La2RuRh3Ge4 (space group P-4m2) was studied in r2SCAN, where its bulk elastic modulus equals 127 GPa. Y2Ge (space group Cmcm) was studied in r²SCAN+rVV10, where its bulk elastic modulus equals 64 GPa.